First-principles data

- Ba$_2$TbNbO$_6$ [I4/m, #87], n-type carriers: HSE06 absolute Seebeck coefficient S(T = 600 K) at doping level N = 1e+18 cm⁻³ -724 μV K⁻¹, absolute Seebeck coefficient S(T = 600 K) at doping level N = 1e+19 cm⁻³ -526 μV K⁻¹, absolute Seebeck coefficient S(T = 600 K) at doping level N = 1e+20 cm⁻³ -328 μV K⁻¹, absolute Seebeck coefficient S(T = 600 K) at doping level N = 1e+21 cm⁻³ -139 μV K⁻¹
- CaSe$_2$O$_5$ [Pbca, #61], hydrogen interstitial: r²SCAN with HSE06 band edges ZPL position for hole capture by a center of charge 0 2.49 eV, Franck–Condon relaxation energy on hole trapping by the 0 charge state 1.78 eV, mean phonon energy E$_{ph}$ for capture of a hole by the 0 charge state 50 meV, classical activation barrier to radiationless hole capture at a centre of charge 0 0.07 eV